DFT results

Cs2Pt3USe6 in Fmmm by r2SCAN+rVV10 -> average partial charge on cesium by Bader partitioning 0.81 e, average partial charge on platinum by Bader partitioning -0.07 e, average partial charge on uranium by Bader partitioning 1.96 e, average partial charge on selenium by Bader partitioning -0.56 e
RbZnBe3F9 in P-6c2, at 300 K by r2SCAN -> 90% thermal conductivity accumulation frequency at 100 nm grain size 378 cm-1
CdTe, temperature: 300 by Boltzmann equation in the hybrid HSE06 -> average κL at 300 K (HSE06, BTE) 6.83 W/(m·K), phonon thermal conductivity κph in the direction where it is lowest, from the Boltzmann equation with HSE06 at 300 K 6.83 W/(m·K), κL anisotropy (max/min) at 300 K from the HSE06 phonon BTE 1.00, average phonon broadening relative to mode frequency at 300 K from the BTE with the HSE06 hybrid functional 2.21 %, off-diagonal share of the lattice thermal conductivity at 300 K in an HSE06 BTE calculation 1.39 %; vs observed: thermal conductivity 0.06 W/(cm K) (300 K)
Pd2PtCu4 in R-3m by r2SCAN -> formation energy ΔEcp relative to the most competing phases 47 meV atom⁻¹, cohesive energy Ec 4.30 eV/atom, total density of states (TDOS) at EF 0.42 per eV per atom
SrAuIn₄ in Pmma by r2SCAN -> number of electrons in occupied 5d states per Au atom 9.6, normalized first moment of the occupied Au 5d projected density of states about EF -5.16 eV, number of electrons in occupied 5s states per In atom 1.3, normalized first moment of the occupied In 5s projected density of states about EF -5.27 eV, number of electrons in occupied 5p states per In atom 2.1, normalized first moment of the occupied In 5p projected density of states about EF -3.16 eV
BeGeN₂ in Pna2₁, Ge-site vacancy, chemical potential limit: equilibrium with host decomposition phases by r2SCAN with HSE06 band edges (remark: further charges may be stable) -> E_form at the VBM (q = -2) 11.69 eV, E_form at the VBM (q = -3) 14.57 eV, E_form at the VBM (q = -4) 18.28 eV
type-I clathrate Ba₄Si₂₃ by r2SCAN -> volume per atom 20.6 Å^3/atom
C₁₆H₁₄N₄O₆ in P2₁/c by r2SCAN+rVV10 -> convex hull distance ΔE_hull 229 meV atom⁻¹, cohesive energy Ec 5.12 eV/atom, calculated density 1.64 g cm⁻³
GdSbO₄ in P2/c by HSE12s -> maximum local spin moment 6.947 μ_B
ScRh₂Sn₂ in Pmmn by r2SCAN -> interband imaginary permittivity ε″ at 0.5 eV 26, interband imaginary permittivity ε″ at 0.75 eV 25, interband imaginary permittivity ε″ at 1 eV 26, interband imaginary permittivity ε″ at 1.25 eV 27, interband imaginary permittivity ε″ at 1.5 eV 23, interband imaginary permittivity ε″ at 2 eV 15
Y6P2Se3S in C2/m by r2SCAN -> lightness in the CIE L*a*b* color space 50, a* (CIELAB colour) 38, CIE 1976 b* coordinate 2, chroma in the CIE L*a*b* colour space 38
InGa₂Al₃Sb₆ in P3m1, at a pressure of 3 GPa by r2SCAN -> volume per atom 28.7 Å^3/atom
Ti4CN in P21/c by r2SCAN -> rigidity modulus 127 GPa, tensile modulus 316 GPa, lateral contraction ratio ν 0.24, calculated density 4.74 g cm⁻³, bulk modulus (K) 204 GPa, universal anisotropy factor AU 0.26
PdCrGeO₆ in P4₂nm by r2SCAN+SOC -> magnetic anisotropy constant K 0.12 MJ/m³, magnetic anisotropy energy (MAE) 0.067 meV per magnetic atom
PdPt₃Si₄ in P1̄, -1.5% [100] uniaxial strain by vdW-DF3-opt1 -> N(E) within ~0.4 eV of EF 0.253 states/eV per atom
SrBiMnSbO6 in Pc by r2SCAN+U -> EFG tensor eigenvalue Vzz for Sb -5.57 ×10²¹ V/m², Sb-site field-gradient asymmetry parameter 0.34, Sb quadrupolar coupling magnitude 73.2 MHz, max. NQR freq. (Sb) 21.5 MHz